Computed values

Calculations on monoclinic PdF5 (C2/c, #15) with r²SCAN+rVV10 shifted to the HSE06 gap yield a calculated absorption onset relative to the band gap of 0.04 eV, a threshold energy for direct absorption of 10 per micrometer of 1.53 eV, a direct optical absorption coefficient α at λ = 589 nm of 24 per μm and a maximum theoretical PV efficiency for a 0.5-micrometer-thick absorber (direct absorption only) of 31.5 %.
With r2SCAN meta-GGA, we obtain for monoclinic Ag2Au8In3 (C2/m, #12) an average Bader volume of Ag of 16.2 Å3, an average Bader volume of Au of 20.7 Å3 and an average Bader volume of In of 16.9 Å3.
With HSE12+SOC, we obtain for tetragonal MoRh2Zn (P4/mmm, #123) a calculated band gap E_g of 0.00 eV.
With r2SCAN meta-GGA, we obtain for ZrPd6Zn (P4/mmm) an avg. Bader charge (Zr) of 1.83 e, an avg. Bader charge (Pd) of -0.39 e and an avg. Bader charge (Zn) of 0.54 e.
Calculations on the I_{Te} defect in trigonal InGeTe3 (P-31m, #162) with DD-RSH-CAM yield a (+/0) charge transition level above the VBM of 1.11 eV and a (+/0) charge transition level below the CBM of 0.01 eV.
Calculations on double perovskite Ca2MnWO6 with r²SCAN+U yield a B_0 of 145 GPa.
With DFT-LDA, we obtain for Sn5S2Se2Te (R3m) an average volume per atom of 25.5 A^3/atom.
Calculations on orthorhombic Zr2Au2Ga3 (Cmcm, #63) with r2SCAN meta-GGA yield an unscreened plasma energy of the conduction electrons of 2.90 eV, a minimum unscreened plasma energy over polarizations of 2.64 eV, a ħω of the lowest plasmon of 14.19 eV, an opaque-surface solar absorptance α_sol of 41 %, a visible transmittance T_vis at a film thickness of 10 nm of 16 % and a width of the hyperbolic frequency range of 0.00 eV.
Calculations on tetragonal La8Sn5Te (I-4, #82) with r2SCAN meta-GGA (remark: metallic, and in good metals electrons carry most of the heat) yield a K/G of 1.93, a compressional wave velocity of 3.62 km s⁻¹, a shear sound velocity of 2.00 km s⁻¹, an average speed of sound of 2.23 km s⁻¹, a characteristic Debye temperature Θ of 205 K and a lower limit of lattice thermal conductivity of 0.41 W/m·K.
With r2SCAN meta-GGA, we obtain for orthorhombic YbMgPd (Pnma, #62) a perceptual lightness L* of 85, a CIELAB a* (+ red, − green) of 0.00, a colour coordinate b* of 5 and a CIELAB chroma C* of 5.
With HSE06 hybrid DFT, we obtain for V substituting for Ti in Ag2CuTiS4 (I-42m) (1 in 4) a substitutional energy of 0.59 eV.
With HSE06+D3(BJ), we obtain for monoclinic TaSn3SSe7 (Pm, #6) a calculated band gap E_g of 0.00 eV.